DFT results

According to hybrid DFT (HSE06), the monoclinic Sr₂MnMoO₆ (001) surface (top layer 2 O, then MnMo, from the bulk band edges) has an E_vac − E_VBM of 5.74 eV.

At the rev-vdW-DF2 level, the (112̄0) surface of rhombohedral KTO (KTaO₃) in R3̄ (8.1 Å thin film) shows an E_vac − E_VBM of 6.58 eV.

According to hybrid DFT (HSE06), the double perovskite Ba₂MgMoO₆ (100) surface (top layer O, then 2 Ba, from the bulk band edges) has an E_vac − E_VBM of 4.89 eV.

According to DFT (r2SCAN), the orthorhombic BaRh₂Ge₄S₆ (010) surface in Pbca (top layer a half-occupied layer of Ba, then S, from the bulk band edges) has an E_vac − E_VBM of 2.39 eV.